First-principles data

formula, symmetry, functional, result
Br4NaRbZn, #11, r2SCAN with spin–orbit coupling, hole-band spin splitting 0.00 meV; valence-band spin-splitting coefficient α 0.00 eV Å; energy separation of the spin-split conduction bands 0.00 meV; SOC-induced spin-splitting parameter α (conduction band) 0.00 eV Å
MgAl2Si6O16, P1, r2SCAN with spin–orbit coupling, hole-band spin splitting 3 meV; energy separation of the spin-split conduction bands 0.00 meV
BrI2Rh, #12, r2SCAN with spin–orbit coupling, hole-band spin splitting 0.00 meV; valence-band spin-splitting coefficient α 0.00 eV Å; energy separation of the spin-split conduction bands 0.00 meV; SOC-induced spin-splitting parameter α (conduction band) 0.00 eV Å
BaCl4KLi, #11, r2SCAN with spin–orbit coupling, hole-band spin splitting 0.00 meV; valence-band spin-splitting coefficient α 0.00 eV Å; energy separation of the spin-split conduction bands 0.00 meV; SOC-induced spin-splitting parameter α (conduction band) 0.00 eV Å
yttrium borate, #63, r2SCAN with spin–orbit coupling, hole-band spin splitting 0.00 meV; valence-band spin-splitting coefficient α 0.00 eV Å; energy separation of the spin-split conduction bands 0.00 meV; SOC-induced spin-splitting parameter α (conduction band) 0.00 eV Å
Ba3H12Rh2, #164, r2SCAN with spin–orbit coupling, hole-band spin splitting 0.00 meV; valence-band spin-splitting coefficient α 0.00 eV Å; energy separation of the spin-split conduction bands 0.00 meV; SOC-induced spin-splitting parameter α (conduction band) 0.00 eV Å
FO5SeSrV, #61, r2SCAN with spin–orbit coupling, hole-band spin splitting 0.00 meV; valence-band spin-splitting coefficient α 0.00 eV Å; energy separation of the spin-split conduction bands 0.00 meV; SOC-induced spin-splitting parameter α (conduction band) 0.00 eV Å
LN, #38, r2SCAN with spin–orbit coupling, hole-band spin splitting 0.00 meV; energy separation of the spin-split conduction bands 0.00 meV
Cd4F10Zn, #166, r2SCAN with spin–orbit coupling, hole-band spin splitting 0.00 meV; valence-band spin-splitting coefficient α 0.00 eV Å; energy separation of the spin-split conduction bands 0.00 meV; SOC-induced spin-splitting parameter α (conduction band) 0.00 eV Å
BaCaO4, #2, r2SCAN with spin–orbit coupling, hole-band spin splitting 0.00 meV; valence-band spin-splitting coefficient α 0.00 eV Å; energy separation of the spin-split conduction bands 0.00 meV; SOC-induced spin-splitting parameter α (conduction band) 0.00 eV Å
Tl4SiSe4, C2/c, r2SCAN with spin–orbit coupling, hole-band spin splitting 0.00 meV; valence-band spin-splitting coefficient α 0.00 eV Å; energy separation of the spin-split conduction bands 0.00 meV; SOC-induced spin-splitting parameter α (conduction band) 0.00 eV Å
As2BaO8Ti, #12, r2SCAN with spin–orbit coupling, hole-band spin splitting 0.00 meV; valence-band spin-splitting coefficient α 0.00 eV Å; energy separation of the spin-split conduction bands 0.00 meV; SOC-induced spin-splitting parameter α (conduction band) 0.00 eV Å
Cl4Na2Ra, #63, r2SCAN with spin–orbit coupling, hole-band spin splitting 0.00 meV; valence-band spin-splitting coefficient α 0.00 eV Å; energy separation of the spin-split conduction bands 0.00 meV; SOC-induced spin-splitting parameter α (conduction band) 0.00 eV Å
C4H6N4O8, P-1, r2SCAN with spin–orbit coupling, hole-band spin splitting 0.00 meV; valence-band spin-splitting coefficient α 0.00 eV Å; energy separation of the spin-split conduction bands 0.00 meV; SOC-induced spin-splitting parameter α (conduction band) 0.00 eV Å
Ni2Sn2TaY, #31, r2SCAN with spin–orbit coupling, hole-band spin splitting 10 meV; valence-band spin-splitting coefficient α 0.14 eV Å; energy separation of the spin-split conduction bands 25 meV; SOC-induced spin-splitting parameter α (conduction band) 0.41 eV Å
Ag2Cl5In, #8, r2SCAN with spin–orbit coupling, hole-band spin splitting 5 meV; valence-band spin-splitting coefficient α 0.10 eV Å; energy separation of the spin-split conduction bands 0.00 meV
Re2O5(SO4)2, Pba2, r2SCAN with spin–orbit coupling, hole-band spin splitting 6 meV; energy separation of the spin-split conduction bands 63 meV; SOC-induced spin-splitting parameter α (conduction band) 0.34 eV Å
alpha-BiB3O6, C2, r2SCAN with spin–orbit coupling, hole-band spin splitting 55 meV; valence-band spin-splitting coefficient α 0.37 eV Å; energy separation of the spin-split conduction bands 190 meV; SOC-induced spin-splitting parameter α (conduction band) 0.69 eV Å
RbPSeS2, Immm, r2SCAN with spin–orbit coupling, hole-band spin splitting 0.00 meV; valence-band spin-splitting coefficient α 0.00 eV Å; energy separation of the spin-split conduction bands 0.00 meV; SOC-induced spin-splitting parameter α (conduction band) 0.00 eV Å
BLa3S6, #36, r2SCAN with spin–orbit coupling, hole-band spin splitting 5 meV; valence-band spin-splitting coefficient α 0.05 eV Å; energy separation of the spin-split conduction bands 0.00 meV
BKMgO3, #198, r2SCAN with spin–orbit coupling, hole-band spin splitting 5 meV; energy separation of the spin-split conduction bands 0.00 meV
Li4O5Te, #2, r2SCAN with spin–orbit coupling, hole-band spin splitting 0.00 meV; valence-band spin-splitting coefficient α 0.00 eV Å; energy separation of the spin-split conduction bands 0.00 meV; SOC-induced spin-splitting parameter α (conduction band) 0.00 eV Å
Cu2F8KRb, #82, r2SCAN with spin–orbit coupling, hole-band spin splitting 40 meV; energy separation of the spin-split conduction bands 0.00 meV
RhS4Sb, #12, r2SCAN with spin–orbit coupling, hole-band spin splitting 0.00 meV; valence-band spin-splitting coefficient α 0.00 eV Å; energy separation of the spin-split conduction bands 0.00 meV; SOC-induced spin-splitting parameter α (conduction band) 0.00 eV Å